First-principles data

crystal  space group  method  volume of the unit cell (Z = 4) [Å³]
C$_4$H$_9$Cl$_2$F$_3$O$_3$PTeSb  P2$_1$/c, no. 14  HSE06+D3(BJ)  1246
La$_2$SnAs  Cmcm, no. 63  r2SCAN+rVV10  493.1